Calculations on AuGeSiP3 (space group Cm) with r2SCAN yield an E above hull of 61 meV/atom, a cohesive energy of 3.80 eV per atom, a DOS(E_F) of 0.10 per eV per atom, a band-structure Sommerfeld coefficient γ_band of 1.44 mJ/(mol K²), a calculated density of 5.45 g cm⁻³ and a formation energy E_f calculated with spin–orbit coupling (SOC) of -0.117 eV per atom.
With r2SCAN, we obtain for BaRh2In2 (space group Fddd) an E above hull of 10 meV/atom, a cohesive energy of 4.06 eV per atom, a DOS(E_F) of 0.10 per eV per atom, a band-structure Sommerfeld coefficient γ_band of 1.20 mJ/(mol K²) and a calculated density of 7.67 g cm⁻³.
With r2SCAN, we obtain for Au4In3Ga4 (space group Immm) an E above hull of 99 meV/atom, a cohesive energy of 3.10 eV per atom, a DOS(E_F) of 0.34 per eV per atom, a band-structure Sommerfeld coefficient γ_band of 8.7 mJ/(mol K²), a calculated density of 10.62 g cm⁻³ and a formation energy E_f calculated with spin–orbit coupling (SOC) of -0.178 eV per atom.
Calculations on Ba2Pt2Sb (space group C2/c) with r2SCAN+rVV10 yield an E above hull of 87 meV/atom, a cohesive energy of 4.85 eV per atom, a DOS(E_F) of 0.62 per eV per atom, a band-structure Sommerfeld coefficient γ_band of 7.35 mJ/(mol K²), a calculated density of 9.73 g cm⁻³ and a formation energy E_f calculated with spin–orbit coupling (SOC) of -0.915 eV per atom.